According to DFT-r2SCAN, MgWRh2 (space group P4/mmm) has a bare conduction-electron plasma energy E_p of 6.45 eV, a lowest of the three principal unscreened plasma energies of 6.25 eV, a lowest plasmon energy ħω_pl of 11.18 eV, a localised surface plasmon Q factor (−ε_1/ε_2) for 633 nm light of 0.07, a fraction of incident sunlight absorbed by an opaque specimen of 36 % and a luminous transmittance T_lum for a 10 nm thin film of 18 %.
At the DFT-r2SCAN level, MgVCu4Al2 (space group P4/mmm) shows an average volume of magnesium atoms by Bader partitioning of 5.2 Å^3, an average volume of vanadium atoms by Bader partitioning of 10.9 Å^3, an average volume of copper atoms by Bader partitioning of 17.8 Å^3 and an average volume of aluminum atoms by Bader partitioning of 9.7 Å^3.
According to DFT-r2SCAN, Ni2IrGa (space group P4/mmm) has a spectral width of the indefinite-permittivity range of 0.00 eV and an average imaginary part of the interband relative permittivity (800–2500 nm) of 46.
At the r2SCAN+rVV10 shifted to the HSE06 gap level, KAgHoCl5 (space group C2/c) shows a n(589 nm) at 37° from the a axis of 1.73, a n at 589 nm along the indicatrix axis 53° from the crystallographic c axis of 1.76 and an index of refraction for b-polarized light (589 nm) of 1.77.
At the r2SCAN+rVV10 level, Ir(001) on top of NiSi2(110) (fluorite type) (remark: this method failed its lab check) shows an interfacial work of separation of 4.82 J m⁻², a metal–substrate work of adhesion W_a (not exceeding 2σ_metal) of 4.82 J m⁻² and a θ_c of 69 degrees.
At the r2SCAN+rVV10 level, P-3m1 PtSe2(0001) on top of I-42d AgGaTe2(101) shows a shortest film–substrate distance of 2.83 Å and an interface dipole potential of 0.07 eV.
At the DFT-r2SCAN level, La3ScGe3 (space group Cmce) (remark: the magnetic order is undecided) shows an absolute value of the spin polarization at E_F of 7 % and a lowest energy among non-FM spin configurations, referenced to FM of 1 meV per magnetic atom.
According to r2SCAN+rVV10, ordered Cd0.2Zn0.8Se0.6Te0.4 (space group Cm) has a volume of 25.7 A^3/atom.